First-principles data

| Compound | Symmetry | Method | Remark | Result |
|---|---|---|---|---|
| monoclinic BaBe₂(PO₄)₂ | C2/c | DFT (r2SCAN) | - | net magnetisation 0.00 μB per formula unit |
| LuY17Bi6O36 | P1 | r²SCANh | - | net moment per formula unit 0.00 μB |
| rhombohedral indium(I) selenide | R3̄m | r²SCAN+rVV10 | - | total spin moment per formula unit 0.00 μB |
| rhombohedral Ba₂CaCo₂O₆ | R3̄m | r²SCAN+U | - | magnetic moment 0.00 μB per formula unit |
| alpha-manganese(II) sulfate | - | PBE+U | in its own antiferromagnetic order | total magnetic moment per formula unit 0.00 μB |
| TlHgF3 | R3c | hybrid DFT (HSE06) | - | net magnetisation per formula unit 0.00 Bohr magnetons |
| orthorhombic Sc₅NiSi₂ | Cmcm | DFT (r2SCAN) | - | magnetic moment per formula unit 0.00 μB |
| Ti2O3 | C2/m | r²SCAN+U | - | magnetic moment 0.00 μB/formula unit |